First-principles data

- In3P2Sb in Imm2: PET-OMat-S (machine-learned potential) unit cell volume (Z = 2) 353.8 Å³
- monoclinic In1 Pd1 in C2/m: PET-OMAD-S (machine-learned potential) volume of the conventional unit cell 366.1 Å³, number of atoms in the cell 20